At the r2SCAN level, B2 CoTi (Pm$\bar{3}$m) shows a shortest Ti–Co bond length of 2.59 Å.

According to r2SCAN, IrNb3(PO4)6 (R3) has a shortest P–O bond length of 1.49 Å, a shortest Nb–O bond length of 1.94 Å and a shortest Ir–O bond length of 2.02 Å.

At the r2SCAN level, Fe$_{17}$Dy$_2$N$_3$ (R$\bar{3}$m) shows a shortest Fe–N bond length of 1.88 Å, a first-neighbor distance r(Fe–Fe) of 2.42 Å and a shortest Dy–N bond length of 2.51 Å.

According to r2SCAN+rVV10, CeBa$_2$S$_4$ (Pbam) has a shortest Ce–S bond length of 2.66 Å and a shortest Ba–S bond length of 3.10 Å.